DFT results

Compound & Symmetry & Theory & Result \\
\hline
CuRb2S2 & Immm & r2SCANh & unit cell volume 261.2 Å³; number of atoms in the cell 10 \\
Ca3S4Te2Zn3 & P3m1 & DFT-PBEsol & cell volume V 322.6 Å³; number of atoms in the cell 12; volume per atom 26.89 Å³ \\
AgBi3S6 & P-1 & MACE-MPA-0 (machine-learned potential) & unit cell volume (Z = 1) 253.0 Å³ \\
SiO2 & Imma & DFT-HSE06 & cell volume 269.8 Å³; number of atoms in the cell 24 \\
CdSc2S4 & R-3m & PET-MAD-S 1.6+D3(BJ) (machine-learned potential) & conventional cell volume (hexagonal axes, Z = 3) 436.7 Å³ \\
CuO & I41/acd & r2SCAN+U & cell volume V 311.0 Å³; number of atoms in the cell 32; volume per atom 9.720 Å³ \\
Co6GeSiSn & P-6 & MACE-MPA-0 (machine-learned potential) & volume of the unit cell (9 atoms) 114.2 Å³ \\
Hf5Mn4Ru & P4/mmm & SevenNet-0 (machine-learned potential) & unit cell volume 159.3 Å³; number of formula units Z 1 \\